First-principles data

We ran r2SCAN+rVV10 on monoclinic Rb2Er2ZrS6 (C2/m, no. 12) and found that its E(VB) − E(VB−1) is 0.00 eV.

We ran DFT (r2SCAN) on tetragonal AgZn2GaSe4 (I-42m, no. 121) and found that its E(VB) − E(VB−1) is 0.00 eV.

We ran r2SCAN+rVV10 on monoclinic RbYGeS4 (P21/m, no. 11) and found that its E(VB) − E(VB−1) is 0.31 eV.

We ran DFT (r2SCAN) on monoclinic barium tellurate (P21/c, no. 14) and found that its E(VB) − E(VB−1) is 0.00 eV.

When monoclinic C6H5O3N (P21, no. 4) is calculated with r2SCAN+rVV10, the E(VB) − E(VB−1) is 0.01 eV.

When monoclinic CsKSiSe2S (C2/m, no. 12) is calculated with r2SCAN+rVV10, the E(VB) − E(VB−1) is 0.00 eV.

When monoclinic KBeCl3 (C2/m, no. 12) is calculated with r2SCAN+rVV10, the E(VB) − E(VB−1) is 0.00 eV.

We ran DFT (r2SCAN) on orthorhombic Ba2BN2F (Pnma, no. 62) and found that its E(VB) − E(VB−1) is 0.00 eV.